Computed values

r²SCAN shifted to the HSE06 gap gives Rb3K2PuO6 [No. 12] a refractive index at 589 nm for light polarized along a of 1.94, an index of refraction for b-polarized light (589 nm) of 1.94 and an index of refraction at 589 nm for light polarized perpendicular to the ab-plane of 1.96. r²SCAN shifted to the HSE06 gap predicts that Sr2Zn2Sb2O [No. 194] has a RI at 589 nm (polarization ⊥ c) of 3.90 and a RI at 589 nm (along c) of 2.97.